Simulation summary

NiCr11S16 (space group P-1) by r2SCAN meta-GGA → bulk modulus 81 GPa